First-principles data

At the SevenNet-l3i5 (machine-learned potential) level, Rh2CdO4 (#227) shows a unit cell volume of 712.0 Å³, a number of atoms in the cell of 56 and a volume per atom of 12.71 Å³. According to DFT (PBEsol), GaNiPtCo (#129) has a cell volume of 98.69 Å³, a number of atoms in the cell of 8 and a volume per atom of 12.34 Å³. At the r2SCAN meta-GGA level, BeZn2O3 (#186) shows a unit cell volume (36 atoms) of 356.8 Å³ and a volume per atom of 9.910 Å³. At the PET-OMat-S (machine-learned potential) level, Ti2O3 (#167) shows a unit-cell volume (hexagonal axes, 30 atoms) of 317.6 Å³ and a volume per atom of 10.59 Å³. According to DFT (PBEsol), PtSrO3 (#148) has a volume of the conventional unit cell (hexagonal axes) of 416.2 Å³ and a number of atoms in the cell of 30. According to PET-MAD-S 1.6 (machine-learned potential), Sc3GaN4 (#166) has a unit cell volume (hexagonal axes, 24 atoms) of 258.7 Å³. According to HSE06 hybrid DFT, stannite HgCu2SiTe4 (#121) has a volume of the unit cell of 451.2 Å³ and a number of formula units Z of 2. According to r2SCAN meta-GGA, CdSeO4 (Pmn21) has a conventional cell volume of 162.2 Å³ and a number of formula units Z of 2. At the r2SCAN meta-GGA level, Ag2Ge4As3P3 (#1) shows a conventional cell volume (12 atoms) of 267.4 Å³. At the r2SCAN meta-GGA level, Pd2NiIr5Si8 (Cm) shows a unit cell volume of 451.2 Å³, a number of atoms in the cell of 32 and a volume per atom of 14.10 Å³. At the r2SCAN meta-GGA level, Cu2YLaSe4 (#164) shows a cell volume V (Z = 1) of 250.0 Å³. At the DFT-LDA level, ZnCdSe2 (#115) shows a volume of the conventional unit cell of 96.49 Å³, a number of formula units Z of 1 and a volume per atom of 24.12 Å³. At the optB86b-vdW level, Cd4As2I3 (#205) shows a volume of the conventional unit cell (72 atoms) of 2232 Å³. According to DFT-LDA, LuTe (#187) has a volume of the conventional unit cell (Z = 1) of 51.38 Å³ and a volume per atom of 25.69 Å³. According to PBE0, ZnMg2TeO6 (#2) has a cell volume of 223.4 Å³ and a number of formula units Z of 2. According to r2SCAN meta-GGA, NbTlSeBr4 (#5) has a unit-cell volume (14 atoms) of 457.5 Å³ and a volume per atom of 32.68 Å³. At the MACE-MPA-0 (machine-learned potential) level, Pt7FeSi2 (#139) shows a unit cell volume of 307.7 Å³ and a number of atoms in the cell of 20. At the DFT (PBEsol) level, rock-salt TiN (#225) shows a cell volume of 74.33 Å³, a number of atoms in the cell of 8 and a volume per atom of 9.291 Å³. At the DFT (PBEsol) level, BiGaZr2 (#38) shows a cell volume (Z = 2) of 171.6 Å³ and a volume per atom of 21.46 Å³. At the r2SCAN meta-GGA level, NaKO (#189) shows a unit cell volume (9 atoms) of 143.3 Å³ and a volume per atom of 15.92 Å³. At the PET-OMat-S (machine-learned potential) level, WMo6 (Fmmm) shows a unit cell volume (Z = 4) of 443.7 Å³ and a volume per atom of 15.85 Å³. According to r2SCAN meta-GGA, Zr23CrN12 (#25) has a volume of the unit cell of 574.2 Å³ and a number of formula units Z of 1. At the EAM (force field) level, NiCuFe2 (#123) shows a unit-cell volume of 46.58 Å³ and a number of formula units Z of 1. According to DFT (PBEsol), HgCdTe2 (#115) has a unit cell volume of 137.4 Å³, a number of formula units Z of 1 and a volume per atom of 34.35 Å³.